First-principles data

Crystal  Space group  Method  Result
C12H14N2O10U  P-1  DFT (r2SCAN)  r²SCAN bandgap excluding SOC 2.40 eV
Te$_2$As$_2$S  R$\bar{3}$m  rev-vdW-DF2  K$_0$ 38 GPa